Calculated properties

[DFT-r2SCAN] Na4 O8 Ru1 Sc3 in R3̄m, rhombohedral: separation of the two highest valence bands in the VBM spin channel = 0.05 eV
[r2SCAN+U] Co1 O7 P2 Sr1 in P2₁/c, monoclinic: separation of the two highest valence bands in the VBM spin channel = 0.00 eV
[DFT-r2SCAN] Al1 Mn1 S4 Sc1 in Imma, orthorhombic: separation of the two highest valence bands in the VBM spin channel = 0.00 eV
[r2SCAN+rVV10] TlRuO3 in R-3: separation of the two highest valence bands in the VBM spin channel = 0.77 eV
[DFT-r2SCAN] Fr2RuF6 in P-3m1: separation of the two highest valence bands in the VBM spin channel = 0.70 eV
[r2SCAN+rVV10] KGdCdTe3 in Cmcm: separation of the two highest valence bands in the VBM spin channel = 0.04 eV
[r2SCAN+U] Cl6 K1 Rb1 U1 in P3̄1c, trigonal: separation of the two highest valence bands in the VBM spin channel = 0.00 eV, ΔE to VB top of opposite spin = 1.53 eV
[DFT-r2SCAN] Au1 F8 Na2 in C2/m, monoclinic: separation of the two highest valence bands in the VBM spin channel = 0.25 eV, ΔE to VB top of opposite spin = 0.43 eV
[r2SCAN+U] NiSbO2 in C2221: separation of the two highest valence bands in the VBM spin channel = 0.11 eV
[DFT-r2SCAN] AgPdIrF6 in P42nm: separation of the two highest valence bands in the VBM spin channel = 0.00 eV
[r2SCAN+U+rVV10] Cl6 H1 Mo1 Tl1 in P1, triclinic: separation of the two highest valence bands in the VBM spin channel = 0.11 eV
[DFT-r2SCAN] Am1 F6 Fr1 in R3̄, rhombohedral: separation of the two highest valence bands in the VBM spin channel = 0.00 eV, ΔE to VB top of opposite spin = 1.17 eV
[r2SCAN+rVV10] Ca5 P2 Sb1 in I4/mcm, tetragonal: separation of the two highest valence bands in the VBM spin channel = 0.00 eV
[DFT-r2SCAN] C6 Fe1 Mn2 N6 in P3̄1m, trigonal: separation of the two highest valence bands in the VBM spin channel = 0.00 eV
[r2SCAN+rVV10] Cs1 Gd1 Mn1 S3 in Cmcm, orthorhombic: separation of the two highest valence bands in the VBM spin channel = 0.00 eV
[r2SCAN+U] BaMn(SO4)2 in C2/m: separation of the two highest valence bands in the VBM spin channel = 0.11 eV
[r2SCAN+U+rVV10] Ca1 Cl8 Li2 Mo1 in P1̄, triclinic: separation of the two highest valence bands in the VBM spin channel = 0.18 eV
[r2SCAN+rVV10] Cs3 Np1 S8 Tm3 in R3̄m, rhombohedral: separation of the two highest valence bands in the VBM spin channel = 0.02 eV
[DFT-r2SCAN] La3CmO4Cl4 in Pmm2: separation of the two highest valence bands in the VBM spin channel = 0.00 eV
[DFT-r2SCAN] K₃Cm(PO₄)₂ in P2₁/m, monoclinic: separation of the two highest valence bands in the VBM spin channel = 0.06 eV
[DFT-r2SCAN] O8 P2 Sn1 Tc1 in C2/m, monoclinic: separation of the two highest valence bands in the VBM spin channel = 0.07 eV
[r2SCAN+U] F1 Fe1 O1 in P2₁/c, monoclinic: separation of the two highest valence bands in the VBM spin channel = 0.00 eV
[DFT-r2SCAN] Cl1 Cu4 Na1 O9 P2 in P2₁/c, monoclinic: separation of the two highest valence bands in the VBM spin channel = 0.01 eV
[DFT-r2SCAN] Bi2 O6 Ru1 in C2/m, monoclinic: separation of the two highest valence bands in the VBM spin channel = 0.09 eV